DFT results

DFT (PBEsol) run on zircon-type lanthanum orthophosphate finished: conventional cell volume = 326.0 Å³, number of atoms in the cell = 24
hybrid DFT (HSE06) run on MnNi5 (Cmmm) finished: conventional cell volume = 138.8 Å³, number of formula units Z = 2, volume per atom = 11.57 Å³
PET-MAD-S 1.6+D3(BJ) (machine-learned potential) run on Cs2SnPbCl6 (P4/mmm) finished: conventional cell volume = 349.6 Å³, number of formula units Z = 1, volume per atom = 34.96 Å³
SevenNet-0 (machine-learned potential) run on AgCuF6 (R-3) finished: conventional cell volume (hexagonal axes) = 354.4 Å³, number of atoms in the cell = 24, volume per atom = 14.76 Å³
HSE06+D3 run on BiSe2 (C2/m) finished: conventional cell volume = 616.3 Å³, number of formula units Z = 8, volume per atom = 25.68 Å³
PET-OMat-S (machine-learned potential) run on TiNiP (P-6m2) finished: conventional cell volume = 39.64 Å³, number of atoms in the cell = 3
AM05 run on Ruddlesden-Popper dibarium stannate (I4/mmm) finished: conventional cell volume (14 atoms) = 228.6 Å³
optB88-vdW run on YTaCu2Si4 (P4mm) finished: conventional cell volume = 129.6 Å³, number of atoms in the cell = 8